First-principles data

Formula  Space group  System  Functional  Remark  Static dielectric constant  measured
rhombohedral SnRbF$_3$  R3c  -  DFT-r2SCAN  -  5.7  -
orthorhombic ScTbS$_3$  Pnma  -  DFT-r2SCAN  -  20.2  -
zinc blende CdS  F-43m  ε$_{biax}$ = -0.75% in the (111) plane  DFT-PBE  doubtful  10.1  unstrained CdS (P63mc): static permittivity = 9.53 (300 K, for longitudinal acoustic mode)
4H-SiC  P63mc  +1.2% shear strain between [11-20] and [1-100]  DFT-PBEsol  -  10.6  unstrained SiC (4H, P63mc): static permittivity = 10.2
cubic GaN  -  -  DFT (LDA)  -  10.0  static permittivity = 9.4 (zincblende, 300 K)
ordered In0.5Ga0.25Al0.25As  Cm, #8  -  DFT-r2SCAN  doubtful  13.6  -
cubic K$_2$CsSb  Fm-3m  -  r2SCAN+rVV10  -  13.3  -
rhombohedral NaSbTe$_2$  R-3m  -  r2SCAN+rVV10  -  64.9  -